First-principles data

At the GGA-PBEsol level, MgAu2SiS2Se2 (space group C2) shows a unit-cell volume of 356.9 Å³ and a number of atoms in the cell of 16.
At the SevenNet-l3i5+D3(BJ) (machine-learned potential) level, InGaTe2 (space group R3m) shows a cell volume (hexagonal axes) of 381.6 Å³ and a number of formula units Z of 3.